Computed values

r2SCAN+rVV10 gives Rb2CdSiTe4 (C2) a volume of the unit cell of 614.9 Å³ and a number of formula units Z of 2.